Calculated properties

| Compound | Space group | Functional | Remark | Magnetic moment [μB/formula unit] |
|---|---|---|---|---|
| CdP2H | P2/c | r²SCAN | - | 0.00 |
| Au4CuTlS3 | Cc | r2SCAN+rVV10 | - | 0.00 |
| Rb4BiSbI10O30 | C2 | r2SCANh | - | 0.00 |
| FeKO3 | R3 | mBJ | - | 0.00 |
| Al2YCeO6 | Pmc21 | GGA-PBE | - | 1.0 |
| MnSe (manganese selenide) | R3m | GGA-PBE | - | 1.59 |
| B2 PdBe | Pm-3m | r²SCAN | - | 0.00 |
| NaAgSe | P42/mmc | r²SCAN | - | 0.00 |
| Au2Ni5 | C2/m | GGA-PBEsol | another spin order may be lower | 2.79 |
| InRh2Zr2 | P4/mbm | r²SCAN | - | 0.00 |
| brunogeierite (iron orthogermanate) | - | revPBE | - | 8.00 |
| BiCrO3 (bismuth chromite) | R3c | r²SCAN | - | 0.00 |
| Cd2Ru2O7 | Fd-3m | r²SCAN | - | 0.00 |
| Mn3Tl2F8 | C2/m | r2SCAN+U+rVV10 | the magnetic order is undecided | 15.00 |
| MoVCuS4 | P21/c | r²SCAN | - | 0.00 |
| NbRuO4 | Cmmm | r²SCAN | - | 1.19 |
| AsTeSe2 | P1 | HSEsol | - | 0.00 |
| SnNa2S3 | C2/m | r2SCAN+rVV10 | - | 0.00 |
| BeCsSiH5 | P21/c | r²SCAN | - | 0.00 |
| Co4N (tetracobalt nitride) | Pm-3m | HSE | - | 7.09 |
| Be4FeCr | P-3m1 | r²SCAN | - | 0.00 |
| SnCdFe4Mn2 | R-3m | GGA-PBE | another spin order may be lower | 14.27 |
| GeReSi17N30H11 | P1 | r²SCAN | - | 0.00 |
| MnTiCd2O6 | P4/mmm | PBE+U | another spin order may be lower | 3.19 |
| Nb3SeS4 | P3m1 | r2SCAN+rVV10 | the magnetic order is undecided | 1.21 |
| V2Sr3BaO8 | Cm | r²SCAN | - | 0.00 |
| Cs2In2O5 | C2 | r²SCAN | - | 0.00 |
| Ag15CuPt8 | Cm | r2SCAN+rVV10 | - | 0.00 |
| TiYBr6 | R3 | HSE06+D3(BJ) | another spin order may be lower | 1.00 |
| GaO(OH) | R3m | r2SCAN+rVV10 | - | 0.00 |
| NaKCsSb | P-3m1 | GGA-PBE | - | 0.00 |
| LiMgPt3Zn | P3m1 | r²SCAN | - | 0.00 |